Simulation summary

## ordered Ba₀.₅Ca₀.₅CuGa (space group P3̄m1, trigonal)
r²SCAN results
resistivity times mean free path along worst axis: 63.1 ×10⁻¹⁶ Ω m²

## Sr5Ca2Zn (space group Pbam)
r²SCAN results
resistivity times mean free path along worst axis: 66.9 ×10⁻¹⁶ Ω m²

## Ca3LaZn4 (space group P4/mmm)
r²SCAN results
resistivity times mean free path along worst axis: 22.4 ×10⁻¹⁶ Ω m²

## LaSc₂Zn₉ (space group R3̄m, rhombohedral)
r²SCAN results
resistivity times mean free path along worst axis: 14.7 ×10⁻¹⁶ Ω m²